First-principles data

With r²SCAN, we obtain for Ag2Au4In3 (C2/m, monoclinic) a density of states at the Fermi level of 0.27 per eV per atom.
Calculations on NiSc3Zn2 (P4/mmm, tetragonal) with r²SCAN yield a volume-normalized absorption cross section of a small nanosphere in water (400–700 nm) of 18 μm²/μm³ and a volume-normalized absorption cross section of a small nanosphere in water (700–1350 nm) of 11 μm²/μm³.
With r²SCAN+rVV10, we obtain for Ni(001) on MgTiO3(10−14) (ilmenite structure) an interfacial spacing d of 1.39 Å.
With PBEsol, we obtain for Ba2LaTaO6 (C2/m) (at 10 GPa) a minimum optical phonon frequency ω_min at the Γ point (imaginary modes negative) of 78.75 cm⁻¹.